Computed values

r2SCAN+rVV10 run on C9H10ClNO2 [P-1] finished: electron density of states mass = 7.6 m_e, effective density of conduction states at 300 K = 5.3e+20 per cm³, distance to the next conduction band = 0.23 eV, hole mass = 11 m_e, hole density of states mass = 8.2 m_e, effective density of valence states at 300 K = 5.9e+20 per cm³
r2SCAN+rVV10 run on thallium yttrium plutonium telluride Tl3YPu2Te6 [C2/m] finished: electron density of states mass = 6.2 m_e, effective density of conduction states at 300 K = 3.9e+20 per cm³, distance to the next conduction band of its spin = 0.00 eV, hole mass = 0.63 m_e, hole density of states mass = 0.64 m_e, effective density of valence states at 300 K = 1.3e+19 per cm³
r2SCAN meta-GGA run on gold vanadium sulfide AuV2S4 [Imm2] finished: electron density of states mass = 8.8 m_e, effective density of conduction states at 300 K = 6.5e+20 per cm³, distance to the next conduction band of its spin = 0.00 eV, hole mass = 4.1 m_e, hole density of states mass = 4.8 m_e, effective density of valence states at 300 K = 2.7e+20 per cm³
r2SCAN meta-GGA run on CaSi(PO4)2 [P-3] finished: electron density of states mass = 0.51 m_e, effective density of conduction states at 300 K = 9.1e+18 per cm³, distance to the next conduction band = 0.49 eV, hole mass = 2.8 m_e, hole density of states mass = 6.3 m_e, effective density of valence states at 300 K = 3.9e+20 per cm³
r2SCAN meta-GGA run on Ba3Sc2H2O5 [I4/mmm] finished: electron density of states mass = 6.8 m_e, effective density of conduction states at 300 K = 4.4e+20 per cm³, distance to the next conduction band = 0.00 eV, hole mass = 2.1 m_e, hole density of states mass = 5.4 m_e, effective density of valence states at 300 K = 3.1e+20 per cm³
r2SCAN+U+rVV10 run on Tl2CaMnCl6 [R-3] finished: electron density of states mass = 1.9 m_e, effective density of conduction states at 300 K = 6.6e+19 per cm³, distance to the next conduction band of its spin = 0.13 eV, hole mass = 23 m_e, hole density of states mass = 19 m_e, effective density of valence states at 300 K = 2e+21 per cm³
r2SCAN+rVV10 run on Ra2CdO2Cl2 [C2/m] finished: electron density of states mass = 0.38 m_e, effective density of conduction states at 300 K = 5.9e+18 per cm³, distance to the next conduction band = 1.61 eV, hole mass = 4.7 m_e, hole density of states mass = 9.8 m_e, effective density of valence states at 300 K = 7.8e+20 per cm³
r2SCAN meta-GGA run on Bi14O16(SeO4)5 [C2] finished: electron density of states mass = 1.0 m_e, effective density of conduction states at 300 K = 2.6e+19 per cm³, distance to the next conduction band = 0.12 eV, hole mass = 8.0 m_e, hole density of states mass = 8.4 m_e, effective density of valence states at 300 K = 6.1e+20 per cm³
r2SCAN meta-GGA run on K2(PF6)Br [C2/m] finished: electron density of states mass = 0.53 m_e, effective density of conduction states at 300 K = 9.6e+18 per cm³, distance to the next conduction band = 1.75 eV, hole mass = 42 m_e, hole density of states mass = 32 m_e, effective density of valence states at 300 K = 4.5e+21 per cm³
r2SCAN+rVV10 run on Cs5PtO2Se [P4/mmm] finished: electron density of states mass = 6.0 m_e, effective density of conduction states at 300 K = 3.6e+20 per cm³, distance to the next conduction band of its spin = 0.35 eV, hole mass = 3.4 m_e, hole density of states mass = 3.9 m_e, effective density of valence states at 300 K = 2e+20 per cm³
r2SCAN+rVV10 run on Cs2RhO3 [Cmcm] finished: electron density of states mass = 27 m_e, effective density of conduction states at 300 K = 3.5e+21 per cm³, distance to the next conduction band of its spin = 0.45 eV, hole mass = 28 m_e, hole density of states mass = 16 m_e, effective density of valence states at 300 K = 1.6e+21 per cm³
r2SCAN+rVV10 run on manganese titanium sulfide Mn2TiS6 [P-3m1] finished: electron density of states mass = 2.8 m_e, effective density of conduction states at 300 K = 1.1e+20 per cm³, distance to the next conduction band of its spin = 0.30 eV, distance to the conduction bottom of the other spin = 0.01 eV, hole mass = 0.83 m_e, hole density of states mass = 2.1 m_e
r2SCAN meta-GGA run on Ca2H3I [P-3m1] finished: electron density of states mass = 2.5 m_e, effective density of conduction states at 300 K = 9.7e+19 per cm³, distance to the next conduction band = 0.00 eV, hole mass = 0.31 m_e, hole density of states mass = 0.47 m_e, effective density of valence states at 300 K = 8.2e+18 per cm³
r2SCAN+rVV10 run on C4H6N10 [P21/c] finished: electron density of states mass = 7.1 m_e, effective density of conduction states at 300 K = 4.7e+20 per cm³, distance to the next conduction band = 0.00 eV, hole mass = 4.0 m_e, hole density of states mass = 5.7 m_e, effective density of valence states at 300 K = 3.4e+20 per cm³
r2SCAN+rVV10 run on thallium calcium oxide Tl2CaO2 [R-3m] finished: electron density of states mass = 2.2 m_e, effective density of conduction states at 300 K = 8.2e+19 per cm³, distance to the next conduction band = 0.50 eV, hole mass = 0.87 m_e, hole density of states mass = 4.7 m_e, effective density of valence states at 300 K = 2.6e+20 per cm³
r2SCAN+rVV10 run on Cs5OBrCl2 [Immm] finished: electron density of states mass = 0.43 m_e, effective density of conduction states at 300 K = 7.2e+18 per cm³, distance to the next conduction band = 0.86 eV, hole mass = 0.97 m_e, hole density of states mass = 5.9 m_e, effective density of valence states at 300 K = 3.6e+20 per cm³